Simulation summary

Crystal  Symmetry  Functional  Result
Rb2TlGaBr4  P2/m, monoclinic  r2SCAN+rVV10  mh* along b 4.0 m_0; hole mass along an axis tilted 7° from [10−1] 4.9 m_0; hole mass along an axis tilted 7° from [101] 6.7 m_0
BaCaFeF7  P2/c  r2SCAN+U  a-axis hole mass mh,a 6.4 m_0; mh* along b 28 m_0
Ba2NpMoO6  I4/m, tetragonal  r2SCAN+U  in-plane (ab) hole effective mass 7.4 m_0; c-axis hole mass mh,c 8.7 m_0
KNa2CrH6  P21/c  DFT (r2SCAN)  mh* along b 25 m_0
RhAs2  P21/c, monoclinic  DFT (r2SCAN)  mh at 2° to the (100) plane normal 0.24 m_0; hole effective mass at 2 degrees from the crystallographic c direction 0.86 m_0; mh* along b 0.98 m_0
Cd4OF6  P42/nmc, tetragonal  DFT (r2SCAN)  in-plane (ab) hole effective mass 4.5 m_0; c-axis hole mass mh,c 40 m_0
Mg2CdO3  Cc, monoclinic  DFT (r2SCAN)  hole effective mass at 10° from the c* axis 2.3 m_0; hole effective mass at 10° from the a axis 8.0 m_0; mh* along b 24 m_0
As2TeSe2  R3m, rhombohedral  r2SCAN+rVV10  in-plane (ab) hole effective mass 0.37 m_0; c-axis hole mass mh,c 0.32 m_0
Yb2(C3H2O6)3·6H2O  R32, rhombohedral  r2SCAN+rVV10  in-plane (ab) hole effective mass 3.9 m_0; c-axis hole mass mh,c 2.4 m_0
BaLaAgTe3  Cmcm  r2SCAN+rVV10  a-axis hole mass mh,a 0.59 m_0; c-axis hole mass mh,c 0.74 m_0; mh* along b 0.89 m_0
K2SrOsO6  I4/m  DFT (r2SCAN)  in-plane (ab) hole effective mass 5.5 m_0; c-axis hole mass mh,c 2.7 m_0
pseudobrookite-type Sc2TiO5  -  DFT (r2SCAN)  c-axis hole mass mh,c 0.93 m_0; mh* along b 2.2 m_0; a-axis hole mass mh,a 2.9 m_0
Na4P2O7  P212121, orthorhombic  DFT (r2SCAN)  a-axis hole mass mh,a 8.7 m_0
Ag2NiF4  Pbam, orthorhombic  r2SCAN+U  a-axis hole mass mh,a 2.2 m_0; c-axis hole mass mh,c 5.4 m_0; mh* along b 16 m_0
Ca9B2C4Cl8  Cmcm, orthorhombic  DFT (r2SCAN)  a-axis hole mass mh,a 4.1 m_0; mh* along b 11 m_0; c-axis hole mass mh,c 15 m_0
BaLa2PtO5  P4/mbm, tetragonal  DFT (r2SCAN)  in-plane (ab) hole effective mass 4.2 m_0; c-axis hole mass mh,c 1.4 m_0